{"formula": "VBaN₃", "sg": "Cmcm", "xc": "BEEF-vdW", "conventional cell volume [Å³]": 320.7, "number of atoms in the cell": 20, "volume per atom [Å³]": 16.03}
{"formula": "Sn₂NiCu₂Ag₃", "sg": "R3m", "xc": "PBEsol", "volume of the unit cell (hexagonal axes) [Å³]": 382.7, "number of atoms in the cell": 24, "volume per atom [Å³]": 15.95}
{"formula": "AlInCaGe₂", "sg": "P3m1", "xc": "HSE06", "volume of the conventional unit cell [Å³]": 117.6, "number of formula units Z": 1, "volume per atom [Å³]": 23.52}
{"formula": "Al₃AsSb₂", "sg": "I4̄m2", "xc": "PBEsol", "cell volume V (Z = 2) [Å³]": 325.1, "volume per atom [Å³]": 27.09}
{"formula": "fluorite TiO2", "sg": "Fm-3m", "xc": "r²SCAN+SOC", "cell volume V [Å³]": 110.7, "number of formula units Z": 4}
{"formula": "Lu₃GeSe₂", "sg": "Immm", "xc": "r2SCAN", "unit-cell volume [Å³]": 273.8, "number of formula units Z": 2}
{"formula": "CSi₉", "sg": "I4̄m2", "xc": "SevenNet-l3i5 (machine-learned potential)", "unit cell volume (Z = 2) [Å³]": 365.5}
{"formula": "CdAu₂SiSe₄", "sg": "I4̄2m", "xc": "optB86b-vdW+U", "volume of the conventional unit cell [Å³]": 409.3, "number of atoms in the cell": 16, "volume per atom [Å³]": 25.58}